Formula  Space group  Case  Functional  Remark  Result
VSCl  C2/m  sheet, 2 layers  rVV10  -  cleavage energy Ecl 0.4 J m-2
La2Ag2Zn15  R-3m  -  DFT (r2SCAN)  -  Im ε_inter at ħω = 0.5 eV 117; Im ε_inter at ħω = 0.75 eV 62; Im ε_inter at ħω = 1 eV 51; Im ε_inter at ħω = 1.25 eV 39; Im ε_inter at ħω = 1.5 eV 31; Im ε_inter at ħω = 2 eV 26
GdNbSiN4  Fddd  -  DFT (r2SCAN)  the magnetic order is undecided  largest local moment 6.94 μB; saturation magnetisation μ_0M_s 0.00 T; energy of the lowest non-ferromagnetic order relative to the ferromagnetic state 0.0 meV per magnetic atom
RhIn1−xGax (x = 0.267)  Pm-3m  randomly substituted solid solution  DFT (r2SCAN)  -  mixing energy 26.8 meV/atom; alloy interaction parameter 0.274 eV per shared site; calculated density 10.87 g/cm^3; V/V_Vegard − 1 0.7 %